Calculations on CdZn3Se2Te2 (space group R3m, #160) with PET-OMat-S (machine-learned potential) yield a unit cell volume (hexagonal axes) of 675.9 Å³, a number of formula units Z of 3 and a volume per atom of 28.16 Å³. With r2SCAN+U, we obtain for Fe5Nb2O12 (space group P1) a unit cell volume of 212.4 Å³ and a number of formula units Z of 1. With r2SCAN, we obtain for V8Mo (space group I4/mmm, #139) a unit cell volume (Z = 2) of 242.9 Å³. Calculations on Fe2Pd6B (space group Fm-3m, #225) with r2SCAN yield a unit cell volume of 502.6 Å³ and a number of atoms in the cell of 36.